PET-OMAD-S (machine-learned potential) run on O₈Pb₂SiSn [Cmmm] finished: cell volume per atom = 12.0 Å³ per atom
r²SCAN run on CRhV₃ [C2/m] finished: free-carrier plasma frequency = 1.93 eV, root-mean-square Fermi velocity = 1.47 ×10⁵ m/s, bulk resistivity × electron mean free path = 21.9 ×10⁻¹⁶ Ω m², plasma frequency along the direction where it is lowest = 1.69 eV, plasma frequency along the direction where it is highest = 2.25 eV, ρλ product along the best axis = 16.7 ×10⁻¹⁶ Ω m²
r²SCAN run on wurtsalt N₂ZnZr finished: strongest IR peak position = 271 1/cm, band strength A of the most intense IR absorption = 5065 km/mol, IR intensity summed over all modes = 6916 km/mol, max. polar LO freq. = 735 1/cm
r²SCAN run on InIrZn [Pmmm] (remark: metallic, and in good metals electrons carry most of the heat) finished: B/G = 2.26, longitudinal elastic wave velocity (vl) = 4.43 km/s, shear wave velocity = 2.34 km/s, average acoustic velocity = 2.61 km/s, Debye temperature θD = 292 K, minimum lattice thermal conductivity κ_min = 0.71 W/(m K)
HSE06 run on 33R-silicon carbide [R3m] finished: high-frequency dielectric constant = 6.45, refractive index = 2.54, double refraction = 0.039, reflectivity below the band gap = 0.189, electronic polarisability = 3.18 Å³ per formula unit; vs observed: SiC (moissanite): refractive index = 2.65 (single crystal, synthetic gemstone); SiC (zincblende, F-43m): electronic permittivity = 6.48; SiC (α (4H or 6H)): size of the birefringence = 0.043 (single crystal, at 589 nm)
r²SCAN run on Al₂Cu₄Sr₃ [C2/m] finished: optical reflectivity R at 450 nm = 59 %, optical reflectivity R at 550 nm = 66 %, optical reflectivity R at 633 nm = 67 %, optical reflectivity R at 650 nm = 67 %
GGA-PBEsol run on In₂Zr₃ [R-3m], on the lattice of Ti3In2 finished: D(E) averaged from about 0.2 eV below to about 0.2 eV above EF = 0.884 states/eV per atom
r²SCAN run on SiW [P2₁3] finished: optical reflectivity R at 450 nm = 43 %, optical reflectivity R at 550 nm = 36 %, optical reflectivity R at 633 nm = 38 %, optical reflectivity R at 650 nm = 39 %
GGA-PBEsol run on Cd4AtCl7 [P1] (remark: doubtful) finished: hole conductivity effective mass (directional harmonic mean) = 1.820 m₀
r²SCAN run on In₂MgO₆V [R3], neutral oxygen monovacancy (4-fold site), 40-atom cell finished: mean outward relaxation of the nearest neighbours around the defect = -0.072 Å, largest displacement magnitude among host-lattice atoms = 0.624 Å
HSE06 run on Al₆O₁₂Te [R-3] finished: calculated band gap Eg = 5.09 eV
r2SCAN+rVV10 run on HfTa₂Te₆ [C2/m] finished: site-resolved magnetic moment (Ta) = 0.19 μ_B
HSE06 run on Ca4ErO(BO3)3 [Cm] (remark: 4f levels left out) finished: calculated direct band gap = 6.25 eV
r²SCAN run on OPd₂Y₄ [P2₁/m] finished: free-carrier plasma frequency = 2.10 eV, root-mean-square Fermi velocity = 2.33 ×10⁵ m/s, bulk resistivity × electron mean free path = 28.4 ×10⁻¹⁶ Ω m², plasma frequency along the direction where it is lowest = 1.69 eV, plasma frequency along the direction where it is highest = 2.36 eV, ρλ product along the best axis = 22.5 ×10⁻¹⁶ Ω m²
r²SCAN run on FeS₆Ti₃ [P-31c] finished: formation enthalpy = -1.34 eV/atom
HSE06 run on AgMgAsO4 [I-4], Cr on Mg's site (remark: further charges may be stable) finished: (+2/+1) level relative to the valence band maximum = 0.25 eV, (+2/+1) level's depth below the conduction band minimum = 3.26 eV, (+1/0) level relative to the valence band maximum = 2.08 eV, (+1/0) level's depth below the conduction band minimum = 1.44 eV